DFT (HSE06) predicts that Mn3Ni2O8 (C2/m) (start: HSE06) has a HSE06 generalized Kohn–Sham gap underlying the G₀W₀ calculation of 2.90 eV.